crystal, symmetry, functional, r2SCAN+SOC band gap [eV]
PdSiSe3, C2/m, r²SCAN+SOC, 1.14